Calculated properties

* CaCuF4 (space group I4/mcm): r2SCAN meta-GGA quadrupole coupling size (Cu) 76.2 MHz, highest NQR line (Cu) 38.1 MHz, field gradient Vzz (F) 8.13 ×10²¹ V/m², field gradient's asymmetry (F) 0.39
* Y2Rh5Ga4 (space group Fmmm): r2SCAN meta-GGA mean Bader charge (Y) 1.82 e, mean Bader charge (Rh) -0.92 e, mean Bader charge (Ga) 0.24 e
* ordered W0.5Mo0.5NiP2 (space group P-6m2): r2SCAN meta-GGA states at the Fermi level 0.25 per eV per atom
* Ta6FeAl (space group Pm-3): r2SCAN meta-GGA bulk modulus 188 GPa
* WSSe on MoTe2: r2SCAN+rVV10 with HSE06 band edges (remark: this method failed a lab check: barrier for holes) hole barrier from the lower sheet into the upper 0.160 eV
* TeAsI (space group C2/m), neutral Li interstitial, 36-atom cell, from the pure elements: r2SCAN+D3(BJ)-ATM (remark: doubtful: it includes the strain energy of another functional's geometry) formation energy -1.31 eV
* Ag15AuIn4 (space group P4/mmm): r2SCAN meta-GGA resistivity times mean free path along worst axis 12.7 ×10⁻¹⁶ Ω m²
* ScMg4Au5 (space group P4/mmm): r2SCAN meta-GGA interband ε2 (3 eV) 5.4, interband ε2 (5 eV) 3.2
* Ba3ZnSb2O9 (space group P63/mmc), holes: r2SCAN with spin–orbit coupling Seebeck coefficient at 600 K (doping 1e+18 per cm³) 791 μV/K, Seebeck coefficient at 600 K (doping 1e+19 per cm³) 593 μV/K, Seebeck coefficient at 600 K (doping 1e+20 per cm³) 395 μV/K, Seebeck coefficient at 600 K (doping 1e+21 per cm³) 200 μV/K
* Sn2ZrSe6 (space group R-3): DFT-LDA (remark: doubtful: it includes the strain energy of another functional's geometry) formation energy -0.58 eV/atom
* BaInSi (space group Imma): r2SCAN meta-GGA reflectance (450 nm) 41 %, reflectance (550 nm) 40 %, reflectance (633 nm) 42 %, reflectance (650 nm) 42 %
* La4Ru2Zn3 (space group C2/m): r2SCAN meta-GGA mean interband ε2 from 800 to 2500 nm 32